We ran r²SCAN with HSE06 band edges on In on Ti's site in In2TiO5 (space group Pnma) and found that its emission width at 300 K (electron capture at charge 0) is 0.61 eV.
We ran r²SCAN with HSE06 band edges on the point defect Al<sub>Hf</sub> in TiHf<sub>7</sub>O<sub>16</sub> (space group P1) (1a position with (x, y, z) = (0.01, 0.52, 0.06)) (remark: further charges may be stable) and found that its emission width at 300 K (electron capture at charge 0) is 0.71 eV.
We ran r²SCAN+rVV10 with HSE06 band edges on the point defect B<sub>C</sub> in Sc<sub>2</sub>CF<sub>2</sub> (space group P-3m1) and found that its emission width at 300 K (hole capture at charge -1) is 0.48 eV.
When the point defect Co<sub>i</sub> in beta-Ga<sub>2</sub>O<sub>3</sub> is calculated with r²SCAN with HSE06 band edges (remark: further charges may be stable), the emission width at 300 K (electron capture at charge +3) is 0.62 eV.
When the point defect Sb<sub>Sc</sub> in ScCuSb<sub>2</sub>S<sub>5</sub> (space group Cmc2<sub>1</sub>) is calculated with r²SCAN+rVV10 with HSE06 band edges (remark: further charges may be stable), the emission width at 300 K (electron capture at charge +2) is 0.31 eV.
We ran DD-RSH-CAM on the point defect O<sub>i</sub> in tetragonal TiBaO<sub>3</sub> (space group P4mm) (remark: By its imaginary polar vibration the perfect crystal would distort at 0 K, and these numbers are for the undistorted form) and found that its emission width at 300 K (electron capture at charge +1) is 0.94 eV.
When interstitial Ti in Si2ON2 (space group Cmc21) is calculated with r²SCAN with HSE06 band edges, the emission width at 300 K (hole capture at charge +1) is 0.61 eV.
We ran r²SCAN with HSE06 band edges on the point defect V<sub>O</sub> in WLa<sub>6</sub>O<sub>12</sub> (space group R-3) (on the 18f position with (x, y, z) = (0.04, 0.81, 0.4)) (remark: further charges may be stable) and found that its emission width at 300 K (hole capture at charge +1) is 0.51 eV.
We ran r²SCAN with HSE06 band edges on N on P's site in alpha-FeP4 (space group P21/c) (site 4e at 0.35 0.11 0.15) and found that its emission width at 300 K (electron capture at charge +1) is 0.37 eV.
When the point defect As<sub>S</sub> in BaS<sub>3</sub> (space group P-42<sub>1</sub>m) (Wyckoff 2c, x = 0, y = 0.5, z = 0.21) is calculated with r²SCAN+rVV10 with HSE06 band edges, the emission width at 300 K (hole capture at charge -1) is 0.35 eV.
We ran r²SCAN with HSE06 band edges on the point defect Si<sub>As</sub> in BaAs<sub>2</sub>O<sub>6</sub> (space group C2/c) (at (0, 0.53, 0.25) on a 4e lattice site) (remark: further charges may be stable) and found that its emission width at 300 K (electron capture at charge 0) is 0.91 eV.
When the point defect Sn<sub>Ba</sub> in Sn<sub>3</sub>Ba<sub>2</sub>O<sub>8</sub> (space group C2/m) is calculated with r²SCAN with HSE06 band edges (remark: further charges may be stable), the emission width at 300 K (electron capture at charge +2) is 0.67 eV.
We ran r²SCAN with HSE06 band edges on the point defect V<sub>Nb</sub> in Nb<sub>3</sub>HfO<sub>6</sub> (space group R-3) (remark: further charges may be stable) and found that its emission width at 300 K (electron capture at charge 0) is 0.45 eV.
When the point defect O<sub>i</sub> in MoO<sub>3</sub> (space group Pna2<sub>1</sub>) is calculated with r²SCAN with HSE06 band edges, the emission width at 300 K (hole capture at charge 0) is 0.68 eV.
When Al on Tb's site in Sr2TbAlSe5 (space group Cmc21) is calculated with r²SCAN+rVV10 with HSE06 band edges, the emission width at 300 K (electron capture at charge +1) is 0.48 eV.
When the point defect Al<sub>Zr</sub> in Zr<sub>2</sub>ON<sub>2</sub> (space group P1) (1a position with (x, y, z) = (0.79, 0.32, 0.04)) is calculated with r²SCAN with HSE06 band edges, the emission width at 300 K (electron capture at charge 0) is 0.46 eV.